* orthorhombic In4As3P (Pmm2): r2SCAN+rVV10 and r2SCAN effective e_33 along the optimum direction 0.06 C/m2, highest longitudinal piezoelectric charge constant d 0.8 pC/N, largest piezoelectric shear constant d 1.4 pC/N, absolute hydrostatic piezoelectric constant d_h 0.0 pC/N, highest longitudinal piezoelectric coefficient g 6.1 mV m/N, (k_t²)_max 0.0 %
* SiTe (C2): r2SCAN+rVV10 and r2SCAN effective e_33 along the optimum direction 0.54 C/m2, absolute hydrostatic piezoelectric constant d_h 12.8 pC/N, (k_t²)_max 4.6 %, max. e31,f (clamped film) 0.77 C/m2
* orthorhombic Ba-Mg-Bi compound Ba2MgBi2 (Cmc21): r2SCAN+rVV10 and r2SCAN effective e_33 along the optimum direction 0.48 C/m2, highest longitudinal piezoelectric charge constant d 26.2 pC/N, largest piezoelectric shear constant d 37.7 pC/N, absolute hydrostatic piezoelectric constant d_h 5.3 pC/N, highest longitudinal piezoelectric coefficient g 163 mV m/N, (k_t²)_max 4.4 %
* triclinic indium selenide InSe3 (P1): r2SCAN+rVV10 and r2SCAN effective e_33 along the optimum direction 0.63 C/m2, highest longitudinal piezoelectric charge constant d 36.5 pC/N, largest piezoelectric shear constant d 71.8 pC/N, absolute hydrostatic piezoelectric constant d_h 15.8 pC/N, highest longitudinal piezoelectric coefficient g 275 mV m/N, (k_t²)_max 11.6 %
* tetragonal KSb4F13 (I-4): r²SCAN effective e_33 along the optimum direction 0.34 C/m2, highest longitudinal piezoelectric charge constant d 17.1 pC/N, largest piezoelectric shear constant d 47.6 pC/N, absolute hydrostatic piezoelectric constant d_h 0.0 pC/N, highest longitudinal piezoelectric coefficient g 116 mV m/N, (k_t²)_max 2.1 %
* cubic lithium copper antimonide Li2CuSb (F-43m): r²SCAN effective e_33 along the optimum direction 0.71 C/m2, highest longitudinal piezoelectric charge constant d 5.4 pC/N, largest piezoelectric shear constant d 9.4 pC/N, absolute hydrostatic piezoelectric constant d_h 0.0 pC/N, highest longitudinal piezoelectric coefficient g 27.0 mV m/N, (k_t²)_max 1.7 %
* tetragonal Ba2Ca2BiSbS (I4mm): r2SCAN+rVV10 and r2SCAN effective e_33 along the optimum direction 0.06 C/m2, highest longitudinal piezoelectric charge constant d 0.8 pC/N, largest piezoelectric shear constant d 0.6 pC/N, absolute hydrostatic piezoelectric constant d_h 0.6 pC/N, highest longitudinal piezoelectric coefficient g 5.4 mV m/N, (k_t²)_max 0.0 %
* tetragonal Zn2TeS (P-4m2): r²SCAN effective e_33 along the optimum direction 0.04 C/m2, highest longitudinal piezoelectric charge constant d 0.5 pC/N, largest piezoelectric shear constant d 1.2 pC/N, absolute hydrostatic piezoelectric constant d_h 0.0 pC/N, highest longitudinal piezoelectric coefficient g 5.8 mV m/N, (k_t²)_max 0.0 %
* tetragonal silver zinc tin telluride Ag2ZnSnTe4 (I-4): r2SCAN+rVV10 and r2SCAN effective e_33 along the optimum direction 0.09 C/m2, highest longitudinal piezoelectric charge constant d 2.2 pC/N, largest piezoelectric shear constant d 4.9 pC/N, absolute hydrostatic piezoelectric constant d_h 0.0 pC/N, highest longitudinal piezoelectric coefficient g 18.7 mV m/N, (k_t²)_max 0.1 %
* LiMgAs (F-43m): r²SCAN effective e_33 along the optimum direction 0.10 C/m2, highest longitudinal piezoelectric charge constant d 1.2 pC/N, largest piezoelectric shear constant d 2.1 pC/N, absolute hydrostatic piezoelectric constant d_h 0.0 pC/N, highest longitudinal piezoelectric coefficient g 11.9 mV m/N, (k_t²)_max 0.1 %
* orthorhombic Ag3NbTe2Se2 (Cmm2): r2SCAN+rVV10 and r2SCAN effective e_33 along the optimum direction 0.12 C/m2, highest longitudinal piezoelectric charge constant d 6.5 pC/N, largest piezoelectric shear constant d 14.3 pC/N, absolute hydrostatic piezoelectric constant d_h 1.3 pC/N, highest longitudinal piezoelectric coefficient g 105 mV m/N, (k_t²)_max 0.6 %
* tetragonal CsAs4F13 (I-4): r²SCAN effective e_33 along the optimum direction 0.48 C/m2, absolute hydrostatic piezoelectric constant d_h 0.0 pC/N, highest longitudinal piezoelectric coefficient g 373 mV m/N, (k_t²)_max 9.6 %, maximum thickness-shear electromechanical coupling coefficient k² 25.1 %, max. e31,f (clamped film) 0.63 C/m2
* MgCdTe2 (Amm2): r2SCAN+rVV10 and r2SCAN effective e_33 along the optimum direction 0.05 C/m2, highest longitudinal piezoelectric charge constant d 2.2 pC/N, largest piezoelectric shear constant d 4.4 pC/N, absolute hydrostatic piezoelectric constant d_h 0.2 pC/N, highest longitudinal piezoelectric coefficient g 29.2 mV m/N, (k_t²)_max 0.1 %
* Na2O2 (P-62m): r²SCAN effective e_33 along the optimum direction 0.17 C/m2, highest longitudinal piezoelectric charge constant d 2.4 pC/N, largest piezoelectric shear constant d 4.7 pC/N, absolute hydrostatic piezoelectric constant d_h 0.0 pC/N, highest longitudinal piezoelectric coefficient g 56.1 mV m/N, (k_t²)_max 0.6 %
* orthorhombic mercury zinc telluride HgZnTe2 (Pmc21): r2SCAN+rVV10 and r2SCAN effective e_33 along the optimum direction 0.10 C/m2, highest longitudinal piezoelectric charge constant d 2.3 pC/N, largest piezoelectric shear constant d 4.6 pC/N, absolute hydrostatic piezoelectric constant d_h 1.4 pC/N, highest longitudinal piezoelectric coefficient g 17.1 mV m/N, (k_t²)_max 0.1 %
* orthorhombic Ba5Ga4Te4S7 (Imm2): r2SCAN+rVV10 and r2SCAN effective e_33 along the optimum direction 0.24 C/m2, highest longitudinal piezoelectric charge constant d 8.8 pC/N, largest piezoelectric shear constant d 21.3 pC/N, absolute hydrostatic piezoelectric constant d_h 1.1 pC/N, highest longitudinal piezoelectric coefficient g 82.5 mV m/N, (k_t²)_max 1.0 %